DFT results

formula & symmetry & functional & remark & result \\
\hline
ZrCuGe2 & P4/nmm & r²SCAN & - & cell volume V 132.0 Å³; number of atoms in the cell 8; volume per atom 16.50 Å³ \\
MgZn4CdO6 & C2 & GGA-PBEsol & - & cell volume V (24 atoms) 299.7 Å³ \\
In3AlP3Sb & Cm & GFN1-xTB (tight binding) & - & cell volume V 423.2 Å³; number of atoms in the cell 16 \\
Au6PbBi & Pmm2 & PET-MAD-S 1.6 (machine-learned potential) & doubtful: it relaxed to a cell whose proportions differ from the given one's by over 8% & cell volume V 171.0 Å³; number of atoms in the cell 8 \\
Y2AgGe6 & Amm2 & GGA-PBEsol & - & cell volume V (Z = 2) 357.8 Å³ \\
Pb2TiSnO6 & I4mm & GGA-PBE & - & cell volume V (20 atoms) 298.1 Å³ \\
Ag3Ga & Pm-3m & OFR2 & - & cell volume V (Z = 1) 65.76 Å³ \\
LaNi3Zn2 & P6/mmm & HSE & - & cell volume V 92.97 Å³; number of atoms in the cell 6; volume per atom 15.49 Å³ \\
La2PtCu3 & Fmmm & r²SCAN & - & cell volume V (48 atoms) 1012 Å³ \\
MgGeN2 & R-3m & revTPSS & - & cell volume V (hexagonal axes, Z = 3) 164.9 Å³ \\
BaAu2BiP & P2_1/m & r2SCAN+rVV10 & - & cell volume V 258.9 Å³; number of formula units Z 2 \\
1T-TiS2 & P-3m1 & r2SCAN+D3(BJ) & - & cell volume V (Z = 1) 57.02 Å³ \\